Formula, Method, Conduction band discontinuity ΔEc (positive if higher in In0.0625Al0.6875Ga0.25N) [eV], Calculated band gap Eg of AlN [eV], Calculated band gap Eg of In0.0625Al0.6875Ga0.25N [eV]
"AlN/In0.0625Al0.6875Ga0.25N heterojunction, coherently strained to (10−10)-oriented AlN", HSE06+SOC, -0.752, 5.635, 4.415